formula & space group & functional & result \\
\hline
Ti$_{2}$AlN(0001)/MgO(100) stack, fit 2 & - & r²SCAN+rVV10 & shortest distance across 2.47 Å; interface dipole 2.67 eV \\
La6P5Se & C2/m & r²SCAN+rVV10 & states at the Fermi level per eV per atom of its element (La 5d) 0.30; states at the Fermi level per eV per atom of its element (La 4f) 0.035; states at the Fermi level per eV per atom of its element (P 3p) 0.054; states at the Fermi level per eV per atom of its element (Se 4p) 0.033 \\